Calculated properties

Task: estimate the r2SCAN+rVV10 result for R32 Ni3S2 (21-31)/Fddd RuAl2 (001).
Answer: shortest distance across 2.29 Å and interface dipole 0.851 eV

Q: What does LDA give for the (110) surface of HfS in I41md (11.9 Å film) (remark: doubtful: it includes the strain energy of another functional's geometry)?
A: The surface energy is 2.00 J/m².

Q: What does r2SCAN+U give for Tl4MnPu3O12 (thallium manganese plutonium oxide) in Im-3m, No. 229?
A: The sizes of spin moments (with spin-orbit coupling, Mn) is 4.31 μB, the sizes of spin moments (with spin-orbit coupling, Pu) is 1.96 μB, the sizes of spin moments (with spin-orbit coupling, O) is 0.11 μB and the net spin moment (with spin-orbit coupling) is 10.64 μB per formula unit.

Task: estimate the r2SCAN + spin-orbit coupling result for AgCuB2F8 in P-3m1, No. 164 (remark: The undoped crystal's own electrons and holes change the coefficient by 10 μV/K or more up to 10¹⁹ per cm³ at 600 K and up to 10²⁰ at 900 K, and the second set's often at heavier doping and lower temperature too. Those values, of which some even have their sign reversed, hang on the gap, and on giving electrons and holes the same relaxation time. r2SCAN usually makes a gap too narrow. HSE06 gives these bands a gap of 3.28 eV; The holes are so heavy that they may hop rather than move in bands, which the calculation assumes).
Answer: undoped Seebeck coefficient (a, 900 K) -599 μV/K and undoped Seebeck coefficient (c, 900 K) -598 μV/K